Within DFT-LDA, Sb2 Zr3 (space group R3̄m) is found to have an average volume per atom of 24 Å3/atom.

Within r2SCAN meta-GGA, As4 Cd1 Sn2 Zn1 (space group I4̄) is found to have an average volume per atom of 27 Å3/atom.